* cubic O3SrTi in Pm-3m, titanium self-interstitial: DD-RSH-CAM (remark: The perfect crystal gains by a distortion that a defect or a carrier set off in the larger supercell, so it is probably unstable at 0 K, and these numbers are for the undistorted form) (+4/+3) charge transition level above the VBM 2.83 eV, (+4/+3) charge transition level below the CBM 1.43 eV
* Ge2P2Sr in P42mc, sulfur-for-phosphorus substitution: HSE (+1/0) charge transition level above the VBM 1.11 eV, (+1/0) charge transition level below the CBM 0.01 eV
* O14P5Y in C2/c, chlorine-for-oxygen substitution, Wyckoff site 8f, x = 0.08, y = 0.07, z = 0.09: r2SCAN with HSE06 band edges (+1/−1) charge transition level above the VBM 4.08 eV, (+1/−1) charge transition level below the CBM 3.42 eV
* AgSe2Y in P212121, fluorine-for-selenium substitution, position 4a, x/a = 0.23, y/b = 0.99, z/c = 0.53: r2SCAN with HSE06 band edges (+1/−1) charge transition level above the VBM 1.20 eV, (+1/−1) charge transition level below the CBM 0.85 eV
* double perovskite Ba2NbO6Tm, thulium-on-barium antisite defect: r2SCAN with HSE06 band edges (remark: further charges may be stable; 4f levels left out) (+1/0) charge transition level above the VBM 3.91 eV, (+1/0) charge transition level below the CBM 0.59 eV